Simulation summary

Calculations on a neutral La vacancy in La2Pt3Si [Pmc21] (La-rich) with DFT-r2SCAN yield an energy of formation of 4.0 eV.

With BLYP, we obtain for neutral Pd_In in trigonal In2Pd4Mg3 [P-3m1] (relative to the pure elements, supercell of 36 atoms) (remark: doubtful: it includes the strain energy of another functional's geometry) an energy of formation of -0.5 eV.

Calculations on neutral Ge_Co in tetragonal Co2MnGe [P4/mmm] (relative to the pure elements, supercell of 32 atoms) with MACE-MPA-0 (machine-learned potential) yield an energy of formation of 1.7 eV.

With DFT-r2SCAN, we obtain for neutral V_B in orthorhombic YBO2Se [Cmc21] (B-rich) an energy of formation of 6.6 eV.

Calculations on neutral V_Cs in monoclinic PdCsTe [C2/m] (relative to the pure elements, supercell of 36 atoms) with AM05 (remark: doubtful: it includes the strain energy of another functional's geometry) yield an energy of formation of 1.9 eV.

Calculations on neutral O_i in monoclinic CrMgO4 [C2/m] (relative to the pure elements, supercell of 24 atoms) with TM (remark: doubtful: it includes the strain energy of another functional's geometry) yield an energy of formation of 1.2 eV.

Calculations on neutral V_Te (next to 3 Zr) in rhombohedral TaZr3Te8 [R-3m] (relative to the pure elements, supercell of 24 atoms) with HSE06+D3(BJ) (remark: doubtful: it includes the strain energy of another functional's geometry) yield an energy of formation of 3.8 eV.

With DFT (LDA), we obtain for neutral V_Hg in hexagonal Hg2Ca [P6/mmm] (Hg-rich limit, 36-atom supercell) (remark: doubtful: it includes the strain energy of another functional's geometry) an energy of formation of 1.5 eV.